Calculated properties

crystal	space group	theory	result
trigonal Cs₆OTe₂	P3̄m1, trigonal	r2SCAN+D3(BJ)	unit-cell volume (Z = 1) 376.4 Å³
rhombohedral TaNbV₂C₃	R3m, rhombohedral	MACE-MPA-0 (machine-learned potential)	unit-cell volume (hexagonal axes) 236.4 Å³; number of atoms in the cell 21
tetragonal CsAuF₄	P4/mmm, tetragonal	SCAN	unit-cell volume (Z = 1) 116.4 Å³
monoclinic LaYMo₂N₆	Pm, monoclinic	PBEsol	unit-cell volume 158.3 Å³; number of formula units Z 1